## V2WO7 [P63/mmc]
r2SCAN+U+rVV10 results
unit-cell volume (20 atoms): 232.4 Å³